First-principles data

With r2SCAN, we obtain for Ta2WBe2 in P4/mbm a Re(ε) at 633 nm of 0.12 and an optical dielectric constant (imaginary part, 633 nm) of 18.

Calculations on TaCu2 in Immm with PBEsol yield a cell volume per atom of 13.5 Å3/atom.

With HSE06, we obtain for Ca incorporated on the C sublattice in 4H-carborundum (on the 2b lattice site, (x, y, z) = (1/3, 2/3, 0.44)) a (4+/3+) defect level above the top of the valence band of 0.45 eV, a (4+/3+) defect level below the bottom of the conduction band of 2.69 eV, a (3+/2+) defect level above the top of the valence band of 1.00 eV, a (3+/2+) defect level below the bottom of the conduction band of 2.14 eV, a (0/2-) defect level above the top of the valence band of 2.79 eV and a (0/2-) defect level below the bottom of the conduction band of 0.35 eV.

Calculations on Ti3Zn in I4/mmm with r2SCAN yield an imaginary part of the interband dielectric function at 3 eV of 19 and an imaginary part of the interband dielectric function at 5 eV of 6.2.

With r2SCAN + spin-orbit coupling, we obtain for valence-band holes in RbK2PdF5 in P4/mbm (remark: The holes are so heavy that they may hop rather than move in bands, which the calculation assumes) a S (600 K, doping 1e+18 cm⁻³) of 841 uV/K, a S (600 K, doping 1e+19 cm⁻³) of 642 uV/K, a S (600 K, doping 1e+20 cm⁻³) of 444 uV/K and a S (600 K, doping 1e+21 cm⁻³) of 242 uV/K.

With r2SCAN, we obtain for a dilute Sr solute in WFe2P12 in Pbcn (remark: it replaces W) a solution enthalpy at the solid solubility limit of 5.21 eV and a solute-induced volume change of 31.3 Å³ per solute atom.

Calculations on Tl2U3WO12 in P-1 with r2SCAN+U shifted to the HSE06 gap yield an E_onset (direct absorption, α = 1/μm) of 4.11 eV, a calculated excess of the optical onset over the energy gap of 1.25 eV, an E_onset (direct absorption, α = 10/μm) of 4.49 eV, a coefficient of direct absorption for 589 nm light of 0.00 per μm and a photovoltaic efficiency limit of a 0.5 μm film from direct optical transitions of 0.9 %.

Calculations on ScAl7P8 in P3m1 with r2SCAN+rVV10 yield a cell volume per atom of 21.1 Å3/atom.

With r2SCAN, we obtain for EuIrAl4Si2 in P4/mmm a Eu 5d partial density of states at the Fermi level per eV per Eu atom of 0.21, a Eu 4f partial density of states at the Fermi level per eV per Eu atom of 0.43, an Ir 5d partial density of states at the Fermi level per eV per Ir atom of 0.13, an Al 3p partial density of states at the Fermi level per eV per Al atom of 0.22 and a Si 3p partial density of states at the Fermi level per eV per Si atom of 0.18.

With r2SCAN, we obtain for YPb2 in Cmcm a lightness (L*) of 80, a color coordinate a* of 1, a CIE b* of 2 and a chroma in the CIE L*a*b* colour space of 2.

Calculations on Sr2AuGa in P21/m with r2SCAN yield a stiffness matrix element C46 of 0.0 GPa.

Calculations on Sr2LaRuO6 in P21/c with r2SCAN yield a mean vibrational wavenumber of the Sr sublattice of 125 cm-1, a mean vibrational wavenumber of the La sublattice of 143 cm-1, a mean vibrational wavenumber of the Ru sublattice of 260 cm-1 and a mean vibrational wavenumber of the O sublattice of 368 cm-1.